{"compound": "La4PSe3", "space_group": "I4/mmm, tetragonal", "method": "r2SCAN+rVV10", "spectral width of the indefinite-permittivity range [eV]": 0.00, "⟨ε2^inter⟩ (800–2500 nm)": 2.1}
{"compound": "Mg4Ga2Al5", "space_group": "P2/m", "method": "r2SCAN", "spectral width of the indefinite-permittivity range [eV]": 0.00, "⟨ε2^inter⟩ (800–2500 nm)": 81}